Computed values

## monoclinic As2 Ba1 O8 Pt1 in No. 12
DFT-r2SCAN results
absolute value of eQV_zz/h at the arsenic nucleus: 54.0 MHz
highest ν$_{NQR}$(As): 27.0 MHz

## monoclinic Na2 Pa1 S3 in No. 12
DFT-HSE06 results
calculated band gap E$_g$: 2.23 eV

## tetragonal Al1 Cu1 Te4 Zn2 in No. 82, temperature: 300
r2SCAN+rVV10 results
c-axis phonon thermal conductivity κ$_{ph}$ at room temperature (Boltzmann transport equation, r²SCAN meta-GGA): 12.09 W/mK

## TiVCrMn in P4mm
r2SCAN+SOC results
spin magnetisation: 0.43 T

## hexagonal Ni13 Pd3 in No. 187, at 10 GPa
DFT-HSE06 results
net magnetization: 0.79 Bohr magnetons per atom

## Zr10Si7 in P-31m
SOGGA results
mean density of states in a window of roughly ±0.4 eV centred on E$_F$: 0.623 states/eV per atom

## tetragonal Cd1 Te2 Zn1 in No. 122, at 300 K
r2SCAN+rVV10 results
frequency below which phonons contribute 50% of κ$_L$: 25 cm^-1
frequency below which phonons contribute 90% of κ$_L$: 68 cm^-1

## Al (110) on a Bi$_2$MgO$_6$ (110) substrate
r2SCAN+rVV10 results
remark: this method failed a lab check: work of separation
work per unit area to separate the interface into two free surfaces: 9.34 J/m^2

## rhombohedral As1 Ge1 Hf2 in No. 166
DFT-r2SCAN results
real part ε$_1$ of the complex permittivity for 633 nm light: 11
imaginary part of the dielectric constant at a wavelength of 633 nm: 11

## monoclinic Cd2 Mg1 O3 in No. 9
DFT-r2SCAN results
Pugh's ratio B/G: 4.37
longitudinal sound velocity: 5.09 km/s
transverse elastic wave velocity v$_t$: 2.13 km/s
average speed of sound: 2.41 km/s
Debye characteristic temperature: 294 K
lower limit of lattice thermal conductivity: 0.87 W/mK

## ScNi2Al in P4/mmm
DFT-PBEsol results
min. optical phonon freq. at Γ (imag. as negative): 158.8 cm^-1

## tetragonal Ga2 Ge1 P4 Zn1 in No. 121
DFT-HSE06 results
calculated E$_g$^dir: 2.17 eV
calculated E$_g$^SOC: 2.07 eV
density: 4.11 g/cm3
decomposition energy (negative if stable): 2 meV per atom

## SrCaAuN in Cmcm
SOGGA results
remark: doubtful: it includes the strain energy of another functional's geometry
enthalpy of formation: -0.71 eV/atom

## tetragonal Ge1 O8 Zr3 in No. 121
rSCAN results
calculated lowest direct bandgap: 4.776 eV

## Sr3CoFe2O9 in C2/m
r2SCAN+U results
net magnetization: 0.73 Bohr magnetons per atom

## tetragonal Nd1 Ru1 Si3 in No. 107, Mössbauer signal from 99Ru nuclei
DFT-r2SCAN results
Ru Mössbauer isomer shift with respect to ruthenium metal: -0.14 mm/s
Ru Mössbauer quadrupole coupling constant e²qQ: -0.18 mm/s
EFG V$_{zz}$ (Ru): -2.36 ×10²¹ V/m²
EFG asymmetry parameter η at the Ru site: 0.00

## rhombohedral Li2 O6 Pb1 Te1 in No. 148
r2SCAN+rVV10 results
density: 6.68 g/cm3
decomposition energy (negative if stable): 19 meV per atom
crystal binding energy relative to isolated atoms: 4.08 eV/atom

## tetragonal O4 Ta1 Ti1 in No. 119, +0.8% biaxial strain in the (001) plane
DFT-r2SCAN results
calculated band gap E$_g$: 0.00 eV

## HBr phase III in Cmc21
r2SCAN+rVV10 results
Bader volume averaged over H sites: 5.3 Å³
Bader volume averaged over Br sites: 37.7 Å³

## orthorhombic nickel orthoborate in No. 58
r2SCAN+U results
EFG V$_{zz}$ (B): 2.91 ×10²¹ V/m²
EFG asymmetry parameter η at the B site: 0.02
absolute value of eQV_zz/h at the boron nucleus: 2.86 MHz
highest ν$_{NQR}$(B): 1.43 MHz

## orthorhombic Sc1 Zn4 Zr1 in No. 71
DFT-r2SCAN results
worst-axis ρ$_{0λ}$: 14.8 ×10⁻¹⁶ Ω m²

## triclinic Bi6 Ca1 O20 V4 in No. 2, fluorine-for-oxygen substitution, site 2i at 0.25 0.19 0.76
r2SCAN with HSE06 band edges results
(0/+) CTL above the VBM: 2.90 eV
(0/+) CTL below the CBM: 1.08 eV

## In$_{0.0625}$Ga$_{0.9375}$As$_{0.6875}$Sb$_{0.3125}$–Hg$_{0.5}$Zn$_{0.5}$Se heterointerface on a (110) InP substrate
HSE06+SOC results
remark: this method failed a lab check: barrier for electrons
CBM of Hg$_{0.5}$Zn$_{0.5}$Se relative to In$_{0.0625}$Ga$_{0.9375}$As$_{0.6875}$Sb$_{0.3125}$: -0.501 eV

## tetragonal Mg1 Ru5 V4 in No. 123
DFT-r2SCAN results
EFG V$_{zz}$ (Mg): 0.06 ×10²¹ V/m²
EFG asymmetry parameter η at the Mg site: 0.00
absolute value of eQV_zz/h at the magnesium nucleus: 0.297 MHz
highest ν$_{NQR}$(Mg): 0.089 MHz

## orthorhombic Ga2 Y1 Zn4 in No. 65
DFT-r2SCAN results
Fermi-level density of states: 0.27 per eV per atom

## hexagonal Au1 Sn1 Tb1 in No. 186, n-type conduction
r2SCAN+SOC results
remark: The undoped crystal's own electrons and holes change the coefficient by 10 μV/K or more up to 10²¹ per cm³ at 300 K, up to 10²¹ at 600 K and up to 10²¹ at 900 K, and the second set's often at heavier doping and lower temperature too. Those values hang on the overlap, and on giving electrons and holes the same relaxation time. r2SCAN can close a real gap. In the DFT code and without spin-orbit coupling, HSE06 gives these bands no gap
Seebeck coefficient (1e+18 cm⁻³ doping, 300 K): -17 μV K⁻¹
Seebeck coefficient (1e+19 cm⁻³ doping, 300 K): -17 μV K⁻¹
Seebeck coefficient (1e+20 cm⁻³ doping, 300 K): -20 μV K⁻¹
Seebeck coefficient (1e+21 cm⁻³ doping, 300 K): -31 μV K⁻¹

## monoclinic Ir1 S4 Sb1 in No. 12, n-type conduction
r2SCAN+SOC results
remark: The undoped crystal's own electrons and holes change the coefficient by 10 μV/K or more up to 10¹⁸ per cm³ at 900 K, and the second set's often at heavier doping and lower temperature too. Those values hang on the gap, and on giving electrons and holes the same relaxation time. r2SCAN usually makes a gap too narrow. HSE06 gives these bands a gap of 1.78 eV
Seebeck coefficient (1e+18 cm⁻³ doping, 900 K): -612 μV K⁻¹
Seebeck coefficient (1e+19 cm⁻³ doping, 900 K): -554 μV K⁻¹
Seebeck coefficient (1e+20 cm⁻³ doping, 900 K): -360 μV K⁻¹
Seebeck coefficient (1e+21 cm⁻³ doping, 900 K): -179 μV K⁻¹

## Cd3ZnS3Te in P3m1, -3% biaxial strain in the (0001) plane
DFT-PBEsol results
min. optical phonon freq. at Γ (imag. as negative): 20.22 cm^-1

## LuMg (100) on a 4H SiC (11-20) substrate
r2SCAN+rVV10 results
d$_{min}$ (film–substrate): 2.23 Å
interfacial dipole: -1.98 eV

## monoclinic H3 K1 Li2 O3(0 0 1) in No. 11, outermost layer H, subsurface O, from the bulk band edges
DFT-HSE06 results
E$_{vac}$ − E$_{CBM}$: -0.72 eV

## F-43m BN(110) on Fm-3m CdO(100)
r2SCAN+rVV10 results
work per unit area to separate the interface into two free surfaces: 1.00 J/m^2
d$_{min}$ (film–substrate): 1.48 Å
interfacial dipole: 2.30 eV

## monoclinic Al1 Ga1 In1 P3 in No. 9
MACE-MPA-0 (machine-learned potential) results
remark: without LO-TO splitting
highest phonon wavenumber at q = 0 (without LO–TO splitting): 408 cm^-1